DFT results

TaW$_2$Mo$_5$ (space group I4/mmm) was studied in r2SCAN, where its unit cell volume (Z = 2) equals 254.8 Å³.